DFT results

Formula; Symmetry; Functional; Result
orthorhombic Zn8ZrSc2; Immm; r2SCAN meta-GGA; ρλ along the worst axis 22.6 ×10⁻¹⁶ Ω m²
Pd4Ag3Sb; I4/mmm; r2SCAN meta-GGA; ρλ along the worst axis 18.0 ×10⁻¹⁶ Ω m²
NbPd12In3; P4/mmm; r2SCAN meta-GGA; ρλ along the worst axis 49.0 ×10⁻¹⁶ Ω m²
MgGa4Al; P-6m2; r2SCAN meta-GGA; ρλ along the worst axis 15.5 ×10⁻¹⁶ Ω m²
monoclinic InCu2Pd6; C2/m; r2SCAN meta-GGA; ρλ along the worst axis 16.8 ×10⁻¹⁶ Ω m²
triclinic Pu2NaF8; P-1; r2SCAN+U; "ρλ along the worst axis 497 ×10⁻¹⁶ Ω m²; current spin polarization 100 %"